Calculated properties

At the r²SCAN level, Cu2Ga2La [I4/mmm] shows a ρλ along the worst axis of 18.0 ×10⁻¹⁶ Ω m².

According to r²SCAN, Cu and Sn on each other's sites in Cu3Sn [P63/mmc] (charge: 0) has a close anti-site pair energy of 1.26 eV.

According to r²SCAN, Ca2O7Rh2 [Fd-3m] has a real part of the relative permittivity at 633 nm of 1.3 and an imaginary part of the relative permittivity at 633 nm of 2.7.

According to r2SCAN+rVV10, CrMn2Se6 [C2/m] has a net magnetic moment μ of 0.92 μB/atom.

At the r²SCAN level, C16H15NO5S [P-1] shows a r²SCAN energy gap without spin-orbit interaction of 2.84 eV.

At the r2SCAN+rVV10 level, Hf2LiNa3Te6 [C2/m] shows a d_NN(Hf–Te) of 2.89 Å, a d_NN(Li–Te) of 3.00 Å and a d_NN(Na–Te) of 3.11 Å.

According to r2SCAN with spin–orbit coupling, holes in Au2MgO4 [I4_1/a] has a peak relaxation-time-normalized power factor at 300 K of 63 ×10¹⁰ W/(m K² s), a peak relaxation-time-normalized power factor at 600 K of 96 ×10¹⁰ W/(m K² s) and a peak relaxation-time-normalized power factor at 900 K of 110 ×10¹⁰ W/(m K² s).

According to HSE06 with spin–orbit coupling, InScSe3 [Cmc2_1] has an undoped Seebeck coefficient α at 900 K (scattering rate ∝ DOS) of -78 μV/K.

According to r²SCAN, BiMg14Si [Amm2] has a ρλ along the worst axis of 16.8 ×10⁻¹⁶ Ω m².

According to r2SCAN shifted to the HSE06 gap, HfO8P2Sn [C2/m] has a direct absorption edge (α = 1 μm⁻¹) of 5.17 eV, a calculated optical absorption onset relative to E_g of 0.05 eV, a direct absorption edge (α = 10 μm⁻¹) of 5.30 eV, an absorption coefficient at 589 nm from direct transitions of 0.00 per μm and a theoretical maximum power conversion efficiency of a 0.5 μm thick solar cell from direct absorption of 0.0 %.

At the r²SCAN level, Am2CsLiO4 [Cmcm] shows an EFG tensor eigenvalue V_zz for Cs of 9.67 ×10²¹ V/m², an asymmetry parameter η of the Cs EFG tensor of 0.62, a magnitude of the Cs quadrupole coupling constant of 0.802 MHz, a highest ν_NQR(Cs) of 0.165 MHz, an EFG tensor eigenvalue V_zz for Li of 0.22 ×10²¹ V/m² and an asymmetry parameter η of the Li EFG tensor of 0.42.

At the GGA-PBEsol level, Cl6KLiMn [P312] shows a heat of formation of -1.39 eV atom⁻¹.

At the r²SCAN level, GeMoSi [P4/nmm] shows a compression modulus of 194 GPa.

According to r²SCAN, Hf2IrNZr [Cmcm] has a per-atom electron population of the occupied N(2p) states of 4.1 and a band center ε_2p − E_F of occupied N states of -5.03 eV.

According to r²SCAN, CaCm2H8 [Immm] has an E_above_hull of 7 meV/atom, a cohesive energy of the solid of 3.19 eV atom⁻¹, a mass density of 7.99 g cm⁻³, a net magnetic moment of 0.00 μB per formula unit and a formation energy with SOC of -0.615 eV atom⁻¹.

According to r²SCAN, Cu4Ga3OsTe8 [P-4] has a net magnetic moment μ of 0.00 μB/atom.

According to r²SCAN, AuGe5La8 [I-4] has a compression modulus of 52 GPa.

At the r²SCAN level, BaCsF6Hg [Imma] shows an E_above_hull of 29 meV/atom, a cohesive energy of the solid of 3.59 eV atom⁻¹, a mass density of 5.08 g cm⁻³ and a formation energy with SOC of -2.655 eV atom⁻¹.

At the r²SCAN level, LaMg4Al2 [Cmmm] shows an EFG tensor eigenvalue V_zz for La of 6.31 ×10²¹ V/m², an asymmetry parameter η of the La EFG tensor of 0.07, a magnitude of the La quadrupole coupling constant of 31.4 MHz, a highest ν_NQR(La) of 6.73 MHz, an EFG tensor eigenvalue V_zz for Al of 0.24 ×10²¹ V/m² and an asymmetry parameter η of the Al EFG tensor of 0.46.

At the r2SCAN+rVV10 and r2SCAN level, CaLa2Te4 [I-42d] (remark: signs depend on the cell's orientation) shows a piezoelectric modulus d14 of -12.3 pC/N and a piezoelectric modulus d36 of -14.1 pC/N.

At the r2SCAN+rVV10 level, amorphous 64HfO2–30SiO2–6TiO2 (mol%) (remark: a learned potential made the glass) shows a ρ of 6.84 g cm⁻³.

At the evGW0 from r2SCAN level, AlCl8Nb [Cmcm] shows a minimum direct band gap (evGW0) of 5.24 eV.

At the r²SCAN level, Al2CrCuRh4 [P4/mmm] shows a fractional change in magnetic moment per fractional change in volume of 1.05 and a bulk modulus B of 212 GPa.

According to r²SCAN, CuNiScSi2 [I-4m2] has an interband imaginary permittivity ε″ at 0.5 eV of 34, an interband imaginary permittivity ε″ at 0.75 eV of 38, an interband imaginary permittivity ε″ at 1 eV of 24, an interband imaginary permittivity ε″ at 1.25 eV of 17, an interband imaginary permittivity ε″ at 1.5 eV of 13 and an interband imaginary permittivity ε″ at 2 eV of 13.

According to r²SCAN, the (01-12) face of Ga2LaPt2Y [P-3m1] (terminated by Pt over Ga) has a surface energy per unit area of 1.07 J/m².

According to r2SCAN+U, the (001) face of K2NiF4-type Ca2O4Si has a surface ionization potential of 4.07 eV.

According to r2SCAN+rVV10, Br4GaLiNa2 [Imma] has a hole effective mass along b of 0.93 m0, an a-axis hole effective mass of 3.2 m0 and a hole eff. mass (c direction) of 3.7 m0.

According to r²SCAN, Au2Ba8IrZn [P2/m] has an electronic density of states N(E_F) with SO coupling of 0.66 per eV per atom.

According to r²SCAN, NbO9P3 [Cc] has an effective mass of electrons at an angle of 6° to the normal of the (100) plane of 5.3 m0 and an effective mass of electrons at an angle of 6° to the crystallographic c axis of 40 m0.

According to r2SCAN+rVV10, amorphous Ge25Si9Se50Te16 (remark: a learned potential made the glass) has a ρ of 4.314 g cm⁻³, an elastic modulus (E) of 18.963 GPa, a mean coordination number ⟨r⟩ of 2.660, an average bond length d_avg of 2.424 Å and a formation energy E_f of -0.185 eV atom⁻¹.

According to r²SCAN, BaPt2Ge [Pmmn] has an interband imaginary permittivity ε″ at 0.5 eV of 17, an interband imaginary permittivity ε″ at 0.75 eV of 17, an interband imaginary permittivity ε″ at 1 eV of 27, an interband imaginary permittivity ε″ at 1.25 eV of 21, an interband imaginary permittivity ε″ at 1.5 eV of 19 and an interband imaginary permittivity ε″ at 2 eV of 14.

According to r²SCAN, TiCuB [Cmcm] has an elastic stiffness constant C11 of 310 GPa, an elastic stiffness constant C12 of 114 GPa, an elastic stiffness constant C13 of 139 GPa, an elastic stiffness constant C22 of 364 GPa, an elastic stiffness constant C23 of 81.5 GPa and an elastic stiffness constant C33 of 403 GPa.